Formula, Space group, Functional, Result
AsP, C2/m, r2SCAN+rVV10, number of electrons in occupied 4s states per As atom 1.7; VBM-referenced center of mass of the occupied As 4s partial DOS -11.09 eV; number of electrons in occupied 4p states per As atom 3.2; VBM-referenced center of mass of the occupied As 4p partial DOS -4.25 eV; number of electrons in occupied 3p states per P atom 3.3; VBM-referenced center of mass of the occupied P 3p partial DOS -4.47 eV
Ti8Nb2Ir, C2/m, r2SCAN, number of electrons in occupied 3d states per Ti atom 2.9; normalized first moment of the occupied Ti 3d projected density of states about E_F -1.39 eV; number of electrons in occupied 4d states per Nb atom 4.5; normalized first moment of the occupied Nb 4d projected density of states about E_F -1.65 eV; number of electrons in occupied 5d states per Ir atom 7.9; normalized first moment of the occupied Ir 5d projected density of states about E_F -3.63 eV
Sn3SeS3, Cmcm, r2SCAN+rVV10, number of electrons in occupied 5s states per Sn atom 1.7; normalized first moment of the occupied Sn 5s projected density of states about E_F -6.35 eV; number of electrons in occupied 5p states per Sn atom 1.8; number of electrons in occupied 4p states per Se atom 4.5; normalized first moment of the occupied Se 4p projected density of states about E_F -2.48 eV; number of electrons in occupied 3p states per S atom 4.6
Pa3Ru2RhGa3, P-62m, r2SCAN, number of electrons in occupied 6d states per Pa atom 3.1; normalized first moment of the occupied Pa 6d projected density of states about E_F -2.76 eV; number of electrons in occupied 5f states per Pa atom 1.6; normalized first moment of the occupied Pa 5f projected density of states about E_F -1.38 eV; number of electrons in occupied 4d states per Ru atom 7.2; normalized first moment of the occupied Ru 4d projected density of states about E_F -2.61 eV
CsMgMnBr5, C2/c, r2SCAN+U+rVV10, number of electrons in occupied 5p states per Cs atom 6.0; VBM-referenced center of mass of the occupied Cs 5p partial DOS -6.35 eV; number of electrons in occupied 3d states per Mn atom 5.2; VBM-referenced center of mass of the occupied Mn 3d partial DOS -2.80 eV; number of electrons in occupied 4p states per Br atom 5.7; VBM-referenced center of mass of the occupied Br 4p partial DOS -1.36 eV
BaIn3Sn2, C2/m, r2SCAN, number of electrons in occupied 5p states per Ba atom 6.0; normalized first moment of the occupied Ba 5p projected density of states about E_F -14.33 eV; number of electrons in occupied 5s states per In atom 1.3; normalized first moment of the occupied In 5s projected density of states about E_F -5.28 eV; number of electrons in occupied 5p states per In atom 1.9; normalized first moment of the occupied In 5p projected density of states about E_F -3.38 eV
La5Ag, Cm, r2SCAN, number of electrons in occupied 5d states per La atom 2.3; normalized first moment of the occupied La 5d projected density of states about E_F -0.93 eV; number of electrons in occupied 4f states per La atom 0.1; normalized first moment of the occupied La 4f projected density of states about E_F -0.66 eV; number of electrons in occupied 4d states per Ag atom 9.7; normalized first moment of the occupied Ag 4d projected density of states about E_F -4.99 eV
HfP2S6, P4_2/m, r2SCAN, number of electrons in occupied 5d states per Hf atom 2.6; number of electrons in occupied 3p states per P atom 2.9; number of electrons in occupied 3p states per S atom 4.5; VBM-referenced center of mass of the occupied S 3p partial DOS -2.56 eV
Ag5GaSn, C2/c, r2SCAN, number of electrons in occupied 4d states per Ag atom 9.8; normalized first moment of the occupied Ag 4d projected density of states about E_F -5.20 eV; number of electrons in occupied 4s states per Ga atom 1.5; normalized first moment of the occupied Ga 4s projected density of states about E_F -6.44 eV; number of electrons in occupied 4p states per Ga atom 2.5; normalized first moment of the occupied Ga 4p projected density of states about E_F -3.39 eV
La4CoPd, C2/c, r2SCAN, number of electrons in occupied 4d states per Pd atom 9.2; normalized first moment of the occupied Pd 4d projected density of states about E_F -3.60 eV
AgScTe2, P-421m, r2SCAN+rVV10, number of electrons in occupied 4d states per Ag atom 9.9; VBM-referenced center of mass of the occupied Ag 4d partial DOS -4.54 eV; number of electrons in occupied 3d states per Sc atom 1.7; VBM-referenced center of mass of the occupied Sc 3d partial DOS -2.74 eV; number of electrons in occupied 5s states per Te atom 1.8; VBM-referenced center of mass of the occupied Te 5s partial DOS -11.50 eV
C8F8, I4_1/a, r2SCAN+rVV10, number of electrons in occupied 2p states per C atom 2.2; VBM-referenced center of mass of the occupied C 2p partial DOS -5.43 eV; number of electrons in occupied 2p states per F atom 5.3; VBM-referenced center of mass of the occupied F 2p partial DOS -5.49 eV